First-principles data

Within HSE06 hybrid DFT, monoclinic Pd3S2 (C2/c, No. 15) is found to have a calculated E_gap of 0.0 eV.
the rhombohedral CaCN2 (01-12)/brownmillerite-type Ca2Al2O5 (010) heterojunction was studied in r2SCAN+rVV10 with HSE06 band edges, where its barrier height for holes going from CaCN2 to Ca2Al2O5 equals 0.744 eV and its barrier height for electrons going from Ca2Al2O5 to CaCN2 equals 0.309 eV.